Computed values

When Pna21 ZnCl2 (010) on top of Fm-3m KCl (100) is calculated with r2SCAN+rVV10, the work of separation is 0.405 J m⁻², the shortest nearest-neighbour distance across the interface is 2.40 Å and the interfacial dipole energy is 2.71 eV.

We ran r2SCAN+rVV10 on rhombohedral LiZn3Sc2S6 [R3m] and found that its D_calc is 3.62 g/cm^3, its energy of cohesion is 4.30 eV per atom and its density of states at the Fermi energy is 0.136 per eV per atom.

When holes in the valence band of rhombohedral Bi2GeSe4 [R-3m] is calculated with r2SCAN with spin–orbit coupling (remark: The undoped crystal's own electrons and holes change the coefficient by 10 μV/K or more up to 10¹⁹ per cm³ at 600 K and up to 10²⁰ at 900 K, and the second set's often at heavier doping and lower temperature too. Those values hang on the gap, and on giving electrons and holes the same relaxation time. r2SCAN usually makes a gap too narrow. HSE06 gives these bands a gap of 0.33 eV), the peak thermoelectric power factor per relaxation time at 300 K is 30 ×10¹⁰ W/(m K² s), the peak thermoelectric power factor per relaxation time at 600 K is 71 ×10¹⁰ W/(m K² s) and the peak thermoelectric power factor per relaxation time at 900 K is 92 ×10¹⁰ W/(m K² s).

We ran r2SCAN+rVV10 on triclinic C12H4CoS12 [P-1] and found that its Co 3d electron count per atom (filled states) is 7.7, its centre of gravity of the occupied Co 3d states with respect to the Fermi energy is -2.14 eV, its C 2p electron count per atom (filled states) is 3.1, its H 1s electron count per atom (filled states) is 0.6, its centre of gravity of the occupied H 1s states with respect to the Fermi energy is -8.58 eV and its S 3p electron count per atom (filled states) is 4.0.

We ran r2SCAN+rVV10 on the (0001) alpha-Bi2Se3 surface (top layer Se, then Bi) and found that its displacement of surface selenium atoms away from the middle of the slab is -0.01 Å.

When Ca2Mg2Pd15 [R-3m] is calculated with r²SCAN, the L* value is 81, the CIE a* is 1, the color parameter b* is 6 and the colour coordinate C* (CIELAB) is 6.

We ran r2SCAN with HSE06's shift on amorphous Si72B28 oxynitride with 36% N (remark: a learned potential made the glass) and found that its theoretical E_Tauc is 5.33 eV and its n(633 nm) is 1.655.

We ran r²SCAN on tetragonal Ba2HfO2S2 [I4/mmm] (at 300 K) and found that its force from third-order IFCs as % of that from second-order IFCs at classical thermal displacements is 15, its percentage contribution of four-phonon processes to the scattering of heat-carrying phonons is 24 and its percentage of κ_lat carried by phonon coherences is 7.

When monoclinic WTi2O6 [C2] is calculated with PBEsol+SOC, the total magnetic moment per atom is 0.13 μB/atom.

We ran r2SCAN with spin–orbit coupling on monoclinic Be2Ge2As3P [C2] (remark: The undoped crystal's own electrons and holes change the coefficient by 10 μV/K or more up to 10¹⁸ per cm³ at 900 K, and the second set's often at heavier doping and lower temperature too. Those values hang on the gap, and on giving electrons and holes the same relaxation time. r2SCAN usually makes a gap too narrow. HSE06 gives these bands a gap of 1.24 eV) and found that its electrical conductivity per relaxation time σ/τ of the undoped material in its most conductive direction at 600 K is 0.0013 ×10¹⁸ per Ω m s, its electrical conductivity per relaxation time σ/τ of the undoped material in its most conductive direction at 900 K is 0.043 ×10¹⁸ per Ω m s, its second-largest eigenvalue of the σ/τ tensor at zero doping and 600 K is 0.0012 ×10¹⁸ per Ω m s, its second-largest eigenvalue of the σ/τ tensor at zero doping and 900 K is 0.038 ×10¹⁸ per Ω m s, its undoped conductivity-to-relaxation-time ratio in the third most conductive principal direction at 600 K is 0.00069 ×10¹⁸ per Ω m s and its undoped conductivity-to-relaxation-time ratio in the third most conductive principal direction at 900 K is 0.024 ×10¹⁸ per Ω m s.

When RbTl2CdCl5 [Immm] is calculated with r2SCAN+rVV10, the occupied Cd 4d band centre relative to the VBM is -7.12 eV, the Cl 3p electron count per atom (filled states) is 5.6 and the occupied Cl 3p band centre relative to the VBM is -1.79 eV.

When orthorhombic Ba2Ag4Sn5 [Immm] is calculated with r²SCAN, the 450 nm reflectance is 58 %, the 550 nm reflectance is 60 %, the 633 nm reflectance is 61 % and the 650 nm reflectance is 62 %.

When an Au_i center in B-Ta2O5 (in the growth that favours it most) is calculated with r2SCAN with HSE06 band edges (remark: further charges may be stable), the E_form (EF at midgap) is 3.01 eV.

When monoclinic Rb2BiNpS4 [P2/m] is calculated with r2SCAN+rVV10, the ΔEf is -1.43 eV per atom.

When a vanadium-on-Ga substitution in rhombohedral Ga3O3(PO4) [R3m] is calculated with r2SCAN with HSE06 band edges, the no. of unpaired e⁻ (charge +2) is 0.00, the no. of unpaired e⁻ (charge +1) is 1 and the no. of unpaired e⁻ (charge 0) is 2.

When P-4m2 AlGaAs2 (112) [zincblende (110)] with an I-42d CdSiAs2 (110) overlayer, coincidence cell 3 is calculated with HSE06 (remark: not checked against measurements), the band offset VBM(film) − VBM(substrate) is 0.08 eV and the band offset CBM(film) − CBM(substrate) is -0.22 eV.